Simulation summary

o-HfO2 (Pca21, orthorhombic), substitutional Zr on the Hf site | HSE06 | transition level above valence band (0/-4): 5.55 eV | transition level below conduction band (0/-4): 0.53 eV
beta-Si3N4, substitutional O on the N site | HSE06 (remark: the host may rearrange around O_N(-1)) | transition level above valence band (+1/-1): 3.95 eV | transition level below conduction band (+1/-1): 1.83 eV
reidite (ZrSiO4), interstitial Zr | HSE06 (remark: further charges may be stable) | transition level above valence band (+4/+1): 4.44 eV | transition level below conduction band (+4/+1): 1.54 eV | transition level above valence band (0/-2): 5.71 eV | transition level below conduction band (0/-2): 0.27 eV
SrWON2 (P1, triclinic), O antisite on the N site, Wyckoff site 1a, x = 0.51, y = 1.01, z = 0.51 | r2SCAN with HSE06 band edges | transition level above valence band (+1/0): 1.40 eV | transition level below conduction band (+1/0): 0.00 eV
monoclinic ZrO2 (P21/c), La on Zr's site next to a vacancy of O | r2SCAN | transition level above valence band (+2/+1): -0.52 eV | transition level above valence band (+1/0): 3.16 eV | transition level above valence band (0/-1): 3.82 eV | transition level above valence band (-1/-2): 4.29 eV
Ga2AlSb3 (I-4m2, tetragonal), substitutional C on the Sb site, Wyckoff 4f, x = 0, y = 0.5, z = 0.58 | r2SCAN+rVV10 with HSE06 band edges | transition level above valence band (0/-1): 0.02 eV | transition level below conduction band (0/-1): 1.16 eV
cubic Cu3N, substitutional Zn on the Cu site | HSE06 | transition level above valence band (+1/0): 0.85 eV | transition level below conduction band (+1/0): 0.02 eV
V2O5 (Pnma), N on O's site, site 4c at 0.07 0.25 0.54 | HSE06 (remark: further charges may be stable) | transition level above valence band (+3/+2): 1.81 eV | transition level below conduction band (+3/+2): 1.75 eV | transition level above valence band (+2/+1): 2.25 eV | transition level below conduction band (+2/+1): 1.31 eV | transition level above valence band (+1/-1): 2.54 eV | transition level below conduction band (+1/-1): 1.02 eV
HgCd2S3 (Cmc21), In on Cd's site | HSE06 | transition level above valence band (+1/0): 1.60 eV | transition level below conduction band (+1/0): 0.01 eV
scheelite SrWO4 (I41/a, tetragonal), vacancy on the O sublattice | DD-RSH-CAM (remark: further charges may be stable) | transition level above valence band (+2/+1): 3.48 eV | transition level below conduction band (+2/+1): 4.45 eV | transition level above valence band (+1/0): 4.49 eV | transition level below conduction band (+1/0): 3.43 eV
AlN (F-43m), Be on Al's site | HSE06 (remark: further charges may be stable) | transition level above valence band (0/-1): 1.24 eV | transition level below conduction band (0/-1): 3.32 eV
TiSiO4 (F-43m), N on O's site | HSE06 | transition level above valence band (+1/0): 1.39 eV | transition level below conduction band (+1/0): 4.47 eV | transition level above valence band (0/-1): 3.05 eV | transition level below conduction band (0/-1): 2.81 eV